With r2SCAN+rVV10, we obtain for Cs2WSe4 (space group Pnma) a volume of the conventional unit cell (28 atoms) of 1011 Å³.